Simulation summary

Ba4Ru3O10 (Cmce) | B3LYP | unit cell volume (68 atoms) 1039 Å³ | volume per atom 15.28 Å³
Sc$_2$WB$_6$ (P6/mmm, hexagonal) | LDA | unit cell volume 79.96 Å³ | number of atoms in the cell 9
A15 triniobium aluminide (Pm-3n, cubic) | rSCAN | unit cell volume 138.6 Å³ | number of atoms in the cell 8 | volume per atom 17.32 Å³
V$_5$CuFe$_4$ (P4/mmm, tetragonal) | PBEsol | unit cell volume (10 atoms) 115.9 Å³
YZrCu$_2$ (Fm-3m, cubic) | PBEsol | unit cell volume 293.6 Å³ | number of formula units Z 4
ZrV3N4 (Pm-3m) | LDA | unit cell volume (8 atoms) 74.39 Å³
BaY$_2$Si$_3$O$_{10}$ (P2$_1$/m, monoclinic) | r2SCAN | unit cell volume 434.9 Å³ | number of atoms in the cell 32
Pd$_{15}$Sn$_4$Bi (P4/mmm, tetragonal) | r2SCAN | unit cell volume 325.2 Å³ | number of atoms in the cell 20
Sc$_2$TiGaO (P4/mmm, tetragonal) | HSE06 | unit cell volume (Z = 1) 78.39 Å³
MAX-phase Nb$_2$CGe | SevenNet-0 (machine-learned potential) | unit cell volume 116.9 Å³ | number of formula units Z 2
olivine sodium manganese(II) phosphate (Pnma, orthorhombic) | HSE06 | unit cell volume 334.3 Å³ | number of formula units Z 4
AlB$_7$N$_8$ (Imm2, orthorhombic) | GFN1-xTB (tight binding) (remark: doubtful: it relaxed to a cell whose proportions differ from the given one's by over 8%) | unit cell volume (Z = 2) 345.5 Å³ | volume per atom 10.80 Å³